DFT results

We ran r²SCAN with spin–orbit coupling on p-type conduction in AgBaSe3Y (No. 63) and found that its thermopower at 300 K for a doping level of 1e+18 cm⁻³ is 429 μV K⁻¹, its thermopower at 300 K for a doping level of 1e+19 cm⁻³ is 241 μV K⁻¹, its thermopower at 300 K for a doping level of 1e+20 cm⁻³ is 110 μV K⁻¹ and its thermopower at 300 K for a doping level of 1e+21 cm⁻³ is 36 μV K⁻¹.
We ran hybrid DFT (HSE06) on Sr4Ti3O10 (I4/mmm) (-0.5% biaxial strain in the (001) plane) and found that its calculated min. direct gap is 3.697 eV.
We ran DFT (r2SCAN) on AlSb3Ti2 (No. 115) and found that its E_f is -0.4 eV atom⁻¹.
We ran DFT (PBEsol) on K2TiPoO6 (Fm-3m) and found that its longitudinal acoustic velocity (polycrystalline average) is 7.050 km/s, its transverse sound velocity v_t of the polycrystalline aggregate is 4.244 km/s and its Debye temperature (elastic) is 596.7 K.
We ran DFT (r2SCAN) on InRu2V (No. 123) and found that its principal EFG component V_zz at the Ru site is -0.51 ×10²¹ V/m², its Ru quadrupolar asymmetry parameter η_Q is 0.00, its Ru quadrupolar coupling magnitude is 5.67 MHz, its frequency of the uppermost Ru NQR line is 1.70 MHz, its principal EFG component V_zz at the V site is 1.31 ×10²¹ V/m² and its V quadrupolar asymmetry parameter η_Q is 0.00.
When Ba3O12SrTc2Ti2 (No. 224) is calculated with hybrid DFT (HSE06), the calculated VBM–CBM gap is 1.6 eV.
We ran DFT (r2SCAN) on MoSi2(110)/Si(111) junction with Pt replacing Mo at the interface (1.95×10¹⁴ atoms/cm²) (remark: another sort of site lies lower; a nearly equal site gives another shift; a lone dopant may differ; an idealized interface; this method failed its lab check) and found that its electron SBH is 0.20 eV and its p-type SBH is 0.58 eV.
When Ag5Mg6Pt (No. 65) is calculated with DFT (r2SCAN), the stiffness coefficient c44 is 56.9 GPa, the stiffness coefficient c55 is 56.3 GPa and the stiffness coefficient c66 is 13.7 GPa.
We ran fully quasi-harmonic phonons in HSE06+D3 (with r²SCAN's k-mesh correction) on BeTe (F-43m) and found that its directionally averaged coefficient of linear thermal expansion at 300 K from HSE06 within the full quasiharmonic approximation is 6.8 ×10⁻⁶ K⁻¹. Measurements on it find a linear thermal expansion coefficient of 7.66 10⁻⁶/K (zinc blende, 300 K).
When O5PbSr4 (No. 79) is calculated with hybrid DFT (HSE06), the atomic volume is 17 Å^3/atom.
When BIr2RuSc (No. 123) is calculated with DFT (r2SCAN), the ⟨q_Bader⟩(Sc) is 1.70 e, the ⟨q_Bader⟩(Ru) is -0.21 e, the ⟨q_Bader⟩(Ir) is -0.73 e and the ⟨q_Bader⟩(B) is -0.03 e.
When a H monovacancy (VH) in C16H16O5S (No. 2) (on the 2i (0.14, 0.72, 0.47) site) is calculated with hybrid DFT (HSE06) (remark: From another starting structure this defect rearranged the whole cell, so a lower form exists, its energies are upper limits, and its levels may be wrong), the E(+/0) - E_VBM is 1.56 eV, the E_CBM - E(+/0) is 2.25 eV, the E(0/-) - E_VBM is 2.71 eV and the E_CBM - E(0/-) is 1.09 eV.
We ran DFT (r2SCAN) on BaGe2Pt2 (No. 63) and found that its ε_1 at 633 nm is 1.2 and its imaginary part of the relative permittivity at 633 nm is 22.
We ran DFT (r2SCAN) on Ga4HfNb2 (No. 139) and found that its Nb quadrupolar coupling magnitude is 71.7 MHz, its frequency of the uppermost Nb NQR line is 11.9 MHz, its principal EFG component V_zz at the Ga site is -8.43 ×10²¹ V/m², its Ga quadrupolar asymmetry parameter η_Q is 0.28, its Ga quadrupolar coupling magnitude is 34.9 MHz and its frequency of the uppermost Ga NQR line is 17.7 MHz.
When a neutral Sr vacancy in 6H-SrIrO3 (C2/c) (site 8f at 0.02 0.33 0.6, Sr-rich) is calculated with DFT (r2SCAN), the E_f is 6.5 eV.
We ran DFT (r2SCAN) on Cd substituting for Li (CdLi) in FeLa2LiO6 (No. 148) (1 in every 4 substituted) (remark: not the ground state) and found that its unit-cell edge length a is 5.526 Å, its lattice constant c is 13.22 Å, its avg. dopant–NN distance (6 neighbors) is 2.172 Å and its lattice volume change on a per-atom basis is 3.959 %.
We ran DFT (r2SCAN) on Na6OSe2 (No. 164) and found that its valence-band hole effective mass within the ab plane is 1.6 m_0 and its effective hole mass along the crystallographic c axis is 2.9 m_0.
When In3NiPt2Sc3 (No. 189) is calculated with DFT (r2SCAN), the indium 5s occupation number per atom is 1.2, the occupied In 5s band center relative to the Fermi level is -5.99 eV, the indium 5p occupation number per atom is 2.5 and the occupied In 5p band center relative to the Fermi level is -2.84 eV.
We ran r²SCAN+rVV10 on AuInTe2 (Pccm) and found that its m_e* along c is 0.21 m_0, its electron effective mass m_e* along the b direction is 0.26 m_0 and its electron effective mass along [100] is 0.34 m_0.
When La3N2Se (No. 164) is calculated with DFT (r2SCAN), the selenium 4p occupation number per atom is 4.5 and the occupied Se 4p band center relative to the Fermi level is -3.65 eV.
When K2Cr2PuS6 (C2/m) is calculated with DFT (r2SCAN), the electron effective mass is 3.70 m_0.
We ran r²SCAN+U on Mg3O4V (No. 221) and found that its mean Bader atomic volume of magnesium is 4.5 Å3, its mean Bader atomic volume of vanadium is 9.2 Å3 and its mean Bader atomic volume of oxygen is 13.4 Å3.
When Ga4Sc3Y (No. 123) is calculated with DFT (r2SCAN), the density of states at the Fermi energy is 0.42 per eV per atom.
We ran DFT (r2SCAN) on BaZn2Ge2 (I4/mmm) and found that its imaginary part of the dielectric constant due to interband transitions at 3 eV is 18 and its imaginary part of the dielectric constant due to interband transitions at 5 eV is 6.5.